Q: What does r²SCAN give for orthorhombic La3Au4Si4 (space group Immm)?
A: The C_abs/V of a small sphere in water (400–700 nm) is 13 μm²/μm³ and the C_abs/V of a small sphere in water (700–1350 nm) is 4.5 μm²/μm³.

Q: What does r2SCAN+rVV10 give for monoclinic UTe2Br (space group C2/m)?
A: The avg. Bader charge (U) is 1.77 e, the avg. Bader charge (Te) is -0.58 e and the avg. Bader charge (Br) is -0.61 e.

Task: estimate the r2SCAN + SOC result for tetragonal Cd2SnGeP4 (space group I-4) (remark: The undoped crystal's own electrons and holes change the coefficient by 10 μV/K or more up to 10¹⁸ per cm³ at 900 K, and the second set's often at heavier doping and lower temperature too. Those values hang on the gap, and on giving electrons and holes the same relaxation time. r2SCAN usually makes a gap too narrow. HSE06 gives these bands a gap of 1.44 eV).
Answer: Seebeck coefficient S (undoped, DOS scattering, 600 K) -838 μV/K and Seebeck coefficient S (undoped, DOS scattering, 900 K) -548 μV/K

Q: What does r2SCAN+rVV10 give for monoclinic Y4SbAs2Se (space group P2/m)?
A: The elastic modulus c44 is 67.0 GPa, the elastic modulus c55 is 67.6 GPa, the elastic modulus c66 is 54.2 GPa, the elastic modulus c15 is -21.8 GPa, the elastic modulus c25 is 20.6 GPa and the elastic modulus c35 is 0.1 GPa.